Calculated properties

r2SCAN+rVV10 run on amorphous In₂O₃-ZnO (molar ratio 71:29) (remark: a learned potential made the glass) finished: harmonic lattice specific heat CV at 100 K = 0.172 J/(g K), harmonic lattice specific heat CV at 150 K = 0.248 J/(g K), harmonic lattice specific heat CV at 200 K = 0.305 J/(g K), harmonic lattice specific heat CV at 250 K = 0.346 J/(g K), harmonic lattice specific heat CV at room temperature = 0.374 J/(g K), harmonic lattice specific heat CV at 400 K = 0.409 J/(g K)
r2SCAN+rVV10 run on amorphous Ge40Ga11Se49 (remark: a learned potential made the glass) finished: harmonic lattice specific heat CV at 500 K = 0.325 J/(g K), harmonic lattice specific heat CV at 600 K = 0.327 J/(g K)
r2SCAN run on amorphous Fe₀.₈₄B₀.₁₁Co₀.₀₅ (remark: a learned potential made the glass) finished: harmonic lattice specific heat CV at 500 K = 0.467 J/(g K), harmonic lattice specific heat CV at 600 K = 0.473 J/(g K)
r2SCAN+rVV10 run on amorphous Hf₀.₆Sr₀.₃₃Ti₀.₀₇Ox (remark: a learned potential made the glass) finished: harmonic lattice specific heat CV at 500 K = 0.364 J/(g K), harmonic lattice specific heat CV at 600 K = 0.374 J/(g K)
r2SCAN+rVV10 run on amorphous Ta₀.₅₉Al₀.₁₈Zr₀.₁₈Ba₀.₀₅Ox (remark: a learned potential made the glass) finished: harmonic lattice specific heat CV at 500 K = 0.408 J/(g K), harmonic lattice specific heat CV at 600 K = 0.423 J/(g K)
r2SCAN+rVV10 run on amorphous Ge44As21Se35 (remark: a learned potential made the glass) finished: harmonic lattice specific heat CV at 100 K = 0.223 J/(g K), harmonic lattice specific heat CV at 150 K = 0.271 J/(g K), harmonic lattice specific heat CV at 200 K = 0.294 J/(g K), harmonic lattice specific heat CV at 250 K = 0.306 J/(g K), harmonic lattice specific heat CV at room temperature = 0.313 J/(g K), harmonic lattice specific heat CV at 400 K = 0.321 J/(g K)
r2SCAN+rVV10 run on amorphous Nb₀.₆₂Bi₀.₃₈Ox (remark: a learned potential made the glass) finished: harmonic lattice specific heat CV at 500 K = 0.409 J/(g K), harmonic lattice specific heat CV at 600 K = 0.421 J/(g K)
r2SCAN+rVV10 run on amorphous Zr₀.₈₇Y₀.₁₃Ox (remark: a learned potential made the glass) finished: harmonic lattice specific heat CV at 100 K = 0.176 J/(g K), harmonic lattice specific heat CV at 150 K = 0.279 J/(g K), harmonic lattice specific heat CV at 200 K = 0.359 J/(g K), harmonic lattice specific heat CV at 250 K = 0.417 J/(g K), harmonic lattice specific heat CV at room temperature = 0.459 J/(g K), harmonic lattice specific heat CV at 400 K = 0.511 J/(g K)
r2SCAN+rVV10 run on amorphous Ge₀.₄₇Te₀.₃₁Si₀.₁₃Sb₀.₀₉ (remark: a learned potential made the glass) finished: harmonic lattice specific heat CV at 100 K = 0.191 J/(g K), harmonic lattice specific heat CV at 150 K = 0.228 J/(g K), harmonic lattice specific heat CV at 200 K = 0.248 J/(g K), harmonic lattice specific heat CV at 250 K = 0.259 J/(g K), harmonic lattice specific heat CV at room temperature = 0.265 J/(g K), harmonic lattice specific heat CV at 400 K = 0.273 J/(g K)
r2SCAN+rVV10 run on amorphous Al79Sr21 oxide (remark: a learned potential made the glass) finished: harmonic lattice specific heat CV at 500 K = 0.816 J/(g K), harmonic lattice specific heat CV at 600 K = 0.855 J/(g K)
r2SCAN+rVV10 run on amorphous C₀.₆₅B₀.₂₆N₀.₀₉ (density 2.812 g/cm³) (remark: a learned potential made the glass) finished: harmonic lattice specific heat CV at 500 K = 1.33 J/(g K), harmonic lattice specific heat CV at 600 K = 1.50 J/(g K)
r2SCAN+rVV10 run on amorphous Sn44Si29Zn15In12 oxide (remark: a learned potential made the glass) finished: harmonic lattice specific heat CV at 500 K = 0.533 J/(g K), harmonic lattice specific heat CV at 600 K = 0.555 J/(g K)
r2SCAN+rVV10 run on amorphous As₀.₃₄Se₀.₂₃S₀.₂₂Ag₀.₂₁ (remark: a learned potential made the glass) finished: harmonic lattice specific heat CV at 500 K = 0.333 J/(g K), harmonic lattice specific heat CV at 600 K = 0.335 J/(g K)
r2SCAN+rVV10 run on amorphous AlYOx (Al:Y = 82:18) (remark: a learned potential made the glass) finished: harmonic lattice specific heat CV at 500 K = 0.849 J/(g K), harmonic lattice specific heat CV at 600 K = 0.891 J/(g K)
r2SCAN+rVV10 run on amorphous silicon magnesium oxynitride (Si₀.₅₃Mg₀.₄₇O₀.₇₄₉N₀.₅₂₁) (remark: a learned potential made the glass) finished: harmonic lattice specific heat CV at 100 K = 0.243 J/(g K), harmonic lattice specific heat CV at 150 K = 0.419 J/(g K), harmonic lattice specific heat CV at 200 K = 0.568 J/(g K), harmonic lattice specific heat CV at 250 K = 0.690 J/(g K), harmonic lattice specific heat CV at room temperature = 0.788 J/(g K), harmonic lattice specific heat CV at 400 K = 0.927 J/(g K)
r2SCAN+rVV10 run on amorphous Ge₀.₄Te₀.₃₇S₀.₂₃ (remark: a learned potential made the glass) finished: harmonic lattice specific heat CV at 500 K = 0.292 J/(g K), harmonic lattice specific heat CV at 600 K = 0.294 J/(g K)
r2SCAN+rVV10 run on amorphous silicon-boron-nitrogen (32 at.% Si, 45 at.% B and 23 at.% N, density 2.459 g/cm³) (remark: a learned potential made the glass; the alloy has partly unmixed) finished: harmonic lattice specific heat CV at 500 K = 1.14 J/(g K), harmonic lattice specific heat CV at 600 K = 1.22 J/(g K)
r2SCAN+rVV10 run on amorphous Sn54Hf26Si12W8 oxide (remark: a learned potential made the glass) finished: harmonic lattice specific heat CV at 100 K = 0.146 J/(g K), harmonic lattice specific heat CV at 150 K = 0.216 J/(g K), harmonic lattice specific heat CV at 200 K = 0.272 J/(g K), harmonic lattice specific heat CV at 250 K = 0.315 J/(g K), harmonic lattice specific heat CV at room temperature = 0.348 J/(g K), harmonic lattice specific heat CV at 400 K = 0.391 J/(g K)
r2SCAN run on amorphous Ni₀.₆₂Zr₀.₂₅Si₀.₁₃ (remark: a learned potential made the glass) finished: harmonic lattice specific heat CV at 100 K = 0.227 J/(g K), harmonic lattice specific heat CV at 150 K = 0.298 J/(g K), harmonic lattice specific heat CV at 200 K = 0.334 J/(g K), harmonic lattice specific heat CV at 250 K = 0.354 J/(g K), harmonic lattice specific heat CV at room temperature = 0.366 J/(g K), harmonic lattice specific heat CV at 400 K = 0.379 J/(g K)
r2SCAN+rVV10 run on amorphous hafnium lanthanum zirconium oxynitride (Hf₀.₄La₀.₃₆Zr₀.₂₄O₁.₂₁₃N₀.₄₀₄) (remark: a learned potential made the glass) finished: harmonic lattice specific heat CV at 100 K = 0.141 J/(g K), harmonic lattice specific heat CV at 150 K = 0.204 J/(g K), harmonic lattice specific heat CV at 200 K = 0.250 J/(g K), harmonic lattice specific heat CV at 250 K = 0.283 J/(g K), harmonic lattice specific heat CV at room temperature = 0.307 J/(g K), harmonic lattice specific heat CV at 400 K = 0.337 J/(g K)
r2SCAN+rVV10 run on amorphous Te₀.₆₇Ge₀.₂Sb₀.₁₃ (remark: a learned potential made the glass) finished: harmonic lattice specific heat CV at 100 K = 0.177 J/(g K), harmonic lattice specific heat CV at 150 K = 0.196 J/(g K), harmonic lattice specific heat CV at 200 K = 0.204 J/(g K), harmonic lattice specific heat CV at 250 K = 0.208 J/(g K), harmonic lattice specific heat CV at room temperature = 0.210 J/(g K), harmonic lattice specific heat CV at 400 K = 0.212 J/(g K)